Simulation summary

[DFT-PBEsol] Mn2ZnGa9 [P1, No. 1], large pair separation: shortest distance between the two Zn atoms = 4.274 Å